r²SCAN with spin–orbit coupling predicts that the cesium gold fluoride CsAuF4 (space group Immm, no. 71) has a SOC-corrected r2SCAN band gap of 2.78 eV.
r²SCAN with spin–orbit coupling gives C14H14BrNO2 (space group Cc, no. 9) a SOC-corrected r2SCAN band gap of 4.55 eV.
r²SCAN with spin–orbit coupling gives RbAu2PS4 (space group I222, no. 23) a SOC-corrected r2SCAN band gap of 1.65 eV.
r²SCAN with spin–orbit coupling predicts that Fr2SeBr4 (space group I4/mmm, no. 139) has a SOC-corrected r2SCAN band gap of 2.12 eV.
r²SCAN with spin–orbit coupling predicts that C8H9ClN4O (space group P-1, no. 2) has a SOC-corrected r2SCAN band gap of 3.61 eV.
r²SCAN with spin–orbit coupling gives ordered RbLiSe0.5S0.5 (space group P4mm, no. 99) a SOC-corrected r2SCAN band gap of 3.17 eV.
r²SCAN with spin–orbit coupling predicts that K2CeTeO6 (space group Fm-3m, no. 225) has a SOC-corrected r2SCAN band gap of 1.85 eV.
r²SCAN with spin–orbit coupling predicts that the cesium scandium vanadium oxide CsScV2O7 (space group C2, no. 5) has a SOC-corrected r2SCAN band gap of 3.83 eV.